DFT results

Within r²SCAN with the gap of G0W0@r²SCAN, with independent particles, triclinic Ba₃GaN₃HF (No. 2) (gap: G0W0, wavelength: 193, period: 100, width: 30, height: 150) is found to have a n (film, λ = 193 nm) of 2.22 and a thin-film extinction coefficient (k) at λ = 193 nm of 1.13.